First-principles data

| Compound | Functional | Change in stacking fault energy per unit solute concentration [mJ/m² per at.%] | SFE of the solute-free matrix [mJ/m²] | Lattice volume expansion per solute atom [Å³] |
|---|---|---|---|---|
| solid solution of potassium in gold | r2SCAN meta-GGA | -3.348 | 32.428 | 11.055 |